Ca₃Rh₉Si₂Sn₃ in P6̄2m
functional: r²SCAN
resistivity times mean free path along worst axis: 58.9 ×10⁻¹⁶ Ω m²

PdTa in P4/nmm
functional: r²SCAN
resistivity times mean free path along worst axis: 20.6 ×10⁻¹⁶ Ω m²

NiPdTe₆ in R3̄
functional: r2SCAN+rVV10
resistivity times mean free path along worst axis: 22.4 ×10⁻¹⁶ Ω m²

OSb₃Sr₄Tl in I4/mcm
functional: r2SCAN+rVV10
resistivity times mean free path along worst axis: 261 ×10⁻¹⁶ Ω m²

Ag₃Au₂Ca₃ in P6̄2m
functional: r²SCAN
resistivity times mean free path along worst axis: 21.8 ×10⁻¹⁶ Ω m²

Al₄InPt₃Y₂ in P4̄m2
functional: r²SCAN
resistivity times mean free path along worst axis: 34.2 ×10⁻¹⁶ Ω m²

LaPPd₃ in Aea2
functional: r²SCAN
resistivity times mean free path along worst axis: 63.3 ×10⁻¹⁶ Ω m²

FeSn₂ in C2/m
functional: r²SCAN
resistivity times mean free path along worst axis: 19.8 ×10⁻¹⁶ Ω m²
spin polarisation of current: 56 %

Co₃Fe₅ in C2
functional: r²SCAN
resistivity times mean free path along worst axis: 11.0 ×10⁻¹⁶ Ω m²
spin polarisation of current: 71 %

Cu₃Sc₂Zn in P6₃/mmc
functional: r²SCAN
resistivity times mean free path along worst axis: 12.2 ×10⁻¹⁶ Ω m²

PtSr₂ in Pnnm
functional: r²SCAN
resistivity times mean free path along worst axis: 88.7 ×10⁻¹⁶ Ω m²

Mo2Ir5Pd in Amm2
functional: r²SCAN
resistivity times mean free path along worst axis: 15.4 ×10⁻¹⁶ Ω m²

Ga₂In in I4/mmm
functional: r²SCAN
resistivity times mean free path along worst axis: 8.47 ×10⁻¹⁶ Ω m²

Ag₂GaLaSn in P4/nmm
functional: r²SCAN
resistivity times mean free path along worst axis: 24.8 ×10⁻¹⁶ Ω m²

AlMg₃ in I4/mmm
functional: r²SCAN
resistivity times mean free path along worst axis: 9.38 ×10⁻¹⁶ Ω m²

SiSn₃Ti₅ in P6₃/mcm
functional: r²SCAN
resistivity times mean free path along worst axis: 29.4 ×10⁻¹⁶ Ω m²

CuFMnO₃ in C2/m
functional: r2SCAN+U
resistivity times mean free path along worst axis: 218 ×10⁻¹⁶ Ω m²
spin polarisation of current: 100 %

Al₅MgPd₂ in Immm
functional: r²SCAN
resistivity times mean free path along worst axis: 16.4 ×10⁻¹⁶ Ω m²

Al₅MoRu₆ in Cmmm
functional: r²SCAN
resistivity times mean free path along worst axis: 14.2 ×10⁻¹⁶ Ω m²

Cr₃GeN in P4̄2₁m
functional: r²SCAN
resistivity times mean free path along worst axis: 43.4 ×10⁻¹⁶ Ω m²

Ag₆In₂Mg₃ in C2/m
functional: r²SCAN
resistivity times mean free path along worst axis: 16.0 ×10⁻¹⁶ Ω m²

Mn2NiCuN in P4/mmm
functional: r²SCAN
resistivity times mean free path along worst axis: 85.1 ×10⁻¹⁶ Ω m²

Al₄Pd₂Zr₃ in C2/m
functional: r²SCAN
resistivity times mean free path along worst axis: 24.5 ×10⁻¹⁶ Ω m²

Cu₂Mn₂Pd₃ in C2/m
functional: r²SCAN
resistivity times mean free path along worst axis: 22.6 ×10⁻¹⁶ Ω m²

Ba₃Ga₃Zn₈ in C2/m
functional: r²SCAN
resistivity times mean free path along worst axis: 40.3 ×10⁻¹⁶ Ω m²

Pd₄TaZr in Cmmm
functional: r²SCAN
resistivity times mean free path along worst axis: 21.0 ×10⁻¹⁶ Ω m²

GeHfTe in P4/nmm
functional: r2SCAN+rVV10
resistivity times mean free path along worst axis: 155 ×10⁻¹⁶ Ω m²

Mg₃Pd₂Sn in P4/mmm
functional: r²SCAN
resistivity times mean free path along worst axis: 14.2 ×10⁻¹⁶ Ω m²

La2Rh5ZnB2 in P4/mbm
functional: r²SCAN
resistivity times mean free path along worst axis: 25.4 ×10⁻¹⁶ Ω m²

NbS₂ in R3̄m
functional: r2SCAN+rVV10
resistivity times mean free path along worst axis: 64.3 ×10⁻¹⁶ Ω m²

Ag₂Mg₆Ni in P6̄2m
functional: r²SCAN
resistivity times mean free path along worst axis: 13.6 ×10⁻¹⁶ Ω m²

LaMnGe3 in I4mm
functional: r²SCAN
resistivity times mean free path along worst axis: 57.1 ×10⁻¹⁶ Ω m²